DFT results

chalcopyrite silver aluminum diselenide, sulfur interstitial by the study of a defect in DD-RSH-CAM (with r2SCAN's lattice and size correction) -> defect's donor level by DD-RSH-CAM, below the conduction-band bottom 2.32 eV, defect's acceptor level by DD-RSH-CAM, above the valence-band top 2.45 eV, defect's deepest level by DD-RSH-CAM, from the nearer band edge 0.64 eV